Calculated properties

Compound & Space group & Functional & Volume of the conventional unit cell [Å³] & Number of atoms in the cell \\
\hline
Ti2VTa3Ge3 & Amm2 & r²SCAN & 287.6 & 18 \\
CaFe$_2$S$_4$ & No. 66 & r²SCAN & 598.9 & 28 \\